Simulation summary

CaMgZnF6 (P-31c), electrons / HSE06 + SOC / thermopower at 600 K for a doping level of 1e+18 cm⁻³: -505 uV/K / thermopower at 600 K for a doping level of 1e+19 cm⁻³: -309 uV/K / thermopower at 600 K for a doping level of 1e+20 cm⁻³: -135 uV/K
rhombohedral InGa₅As₄ (R3m), holes / r2SCAN + SOC (remark: The undoped crystal's own electrons and holes change the coefficient by 10 μV/K or more up to 10²⁰ per cm³ at 300 K, up to 10²⁰ at 600 K and up to 10²⁰ at 900 K, and the second set's often at heavier doping and lower temperature too. Those values, of which some even have their sign reversed, hang on the overlap, and on giving electrons and holes the same relaxation time. r2SCAN can close a real gap. HSE06 gives these bands no gap) / thermopower at 600 K for a doping level of 1e+20 cm⁻³: -6 uV/K
tetragonal AgIn₅Se₈ (P4̄2m), electrons / HSE06 + SOC / thermopower at 600 K for a doping level of 1e+18 cm⁻³: -340 uV/K / thermopower at 600 K for a doping level of 1e+19 cm⁻³: -160 uV/K / thermopower at 600 K for a doping level of 1e+20 cm⁻³: -51 uV/K
trigonal AgAsSeO₆ (P312), holes / r2SCAN + SOC (remark: The undoped crystal's own electrons and holes change the coefficient by 10 μV/K or more up to 10¹⁸ per cm³ at 600 K and up to 10¹⁹ at 900 K, and the second set's often at heavier doping and lower temperature too. Those values, of which some even have their sign reversed, hang on the gap, and on giving electrons and holes the same relaxation time. r2SCAN usually makes a gap too narrow. HSE06 gives these bands a gap of 1.97 eV) / thermopower at 600 K for a doping level of 1e+18 cm⁻³: 664 uV/K / thermopower at 600 K for a doping level of 1e+19 cm⁻³: 618 uV/K / thermopower at 600 K for a doping level of 1e+20 cm⁻³: 422 uV/K / thermopower at 600 K for a doping level of 1e+21 cm⁻³: 225 uV/K
orthorhombic RbAuTe (Pmma), holes / r2SCAN + SOC (remark: The undoped crystal's own electrons and holes change the coefficient by 10 μV/K or more up to 10¹⁸ per cm³ at 900 K, and the second set's often at heavier doping and lower temperature too. Those values hang on the gap, and on giving electrons and holes the same relaxation time. r2SCAN usually makes a gap too narrow. HSE06 gives these bands a gap of 1.40 eV) / thermopower at 600 K for a doping level of 1e+18 cm⁻³: 625 uV/K / thermopower at 600 K for a doping level of 1e+19 cm⁻³: 427 uV/K / thermopower at 600 K for a doping level of 1e+20 cm⁻³: 233 uV/K / thermopower at 600 K for a doping level of 1e+21 cm⁻³: 57 uV/K
tetragonal Ba₄Hf₃S₁₀ (I4/mmm), electrons / r2SCAN + SOC (remark: The undoped crystal's own electrons and holes change the coefficient by 10 μV/K or more up to 10¹⁸ per cm³ at 900 K, and the second set's often at heavier doping and lower temperature too. Those values hang on the gap, and on giving electrons and holes the same relaxation time. r2SCAN usually makes a gap too narrow. HSE06 gives these bands a gap of 1.43 eV) / thermopower at 600 K for a doping level of 1e+18 cm⁻³: -502 uV/K / thermopower at 600 K for a doping level of 1e+19 cm⁻³: -305 uV/K / thermopower at 600 K for a doping level of 1e+20 cm⁻³: -119 uV/K
CdCl2 (R-3m), holes / HSE06 + SOC / thermopower at 600 K for a doping level of 1e+18 cm⁻³: 860 uV/K / thermopower at 600 K for a doping level of 1e+19 cm⁻³: 662 uV/K / thermopower at 600 K for a doping level of 1e+20 cm⁻³: 463 uV/K / thermopower at 600 K for a doping level of 1e+21 cm⁻³: 266 uV/K
palmierite-type strontium orthovanadate, electrons / r2SCAN + SOC / thermopower at 600 K for a doping level of 1e+18 cm⁻³: -768 uV/K / thermopower at 600 K for a doping level of 1e+19 cm⁻³: -570 uV/K / thermopower at 600 K for a doping level of 1e+20 cm⁻³: -372 uV/K / thermopower at 600 K for a doping level of 1e+21 cm⁻³: -177 uV/K
monoclinic yttrium dititanate (C2/m), electrons / HSE06 + SOC (remark: The electrons are so heavy that they may hop rather than move in bands, which the calculation assumes) / thermopower at 600 K for a doping level of 1e+18 cm⁻³: -862 uV/K / thermopower at 600 K for a doping level of 1e+19 cm⁻³: -663 uV/K / thermopower at 600 K for a doping level of 1e+20 cm⁻³: -465 uV/K / thermopower at 600 K for a doping level of 1e+21 cm⁻³: -266 uV/K
rhombohedral CaIn₂P₂ (R3̄m), holes / HSE06 + SOC / thermopower at 600 K for a doping level of 1e+18 cm⁻³: 455 uV/K / thermopower at 600 K for a doping level of 1e+19 cm⁻³: 261 uV/K / thermopower at 600 K for a doping level of 1e+20 cm⁻³: 98 uV/K
tetragonal Rh₂WO₆ (P4₂/mnm), electrons / HSE06 + SOC / thermopower at 600 K for a doping level of 1e+18 cm⁻³: -544 uV/K / thermopower at 600 K for a doping level of 1e+19 cm⁻³: -348 uV/K / thermopower at 600 K for a doping level of 1e+20 cm⁻³: -170 uV/K / thermopower at 600 K for a doping level of 1e+21 cm⁻³: -101 uV/K
TlDyTe2 (R-3m), holes / r2SCAN + SOC (remark: The undoped crystal's own electrons and holes change the coefficient by 10 μV/K or more up to 10¹⁸ per cm³ at 900 K, and the second set's often at heavier doping and lower temperature too. Those values hang on the gap, and on giving electrons and holes the same relaxation time. r2SCAN usually makes a gap too narrow. In the DFT code and without spin-orbit coupling, HSE06 gives these bands a gap of 0.95 eV) / thermopower at 600 K for a doping level of 1e+18 cm⁻³: 375 uV/K / thermopower at 600 K for a doping level of 1e+19 cm⁻³: 193 uV/K / thermopower at 600 K for a doping level of 1e+20 cm⁻³: 67 uV/K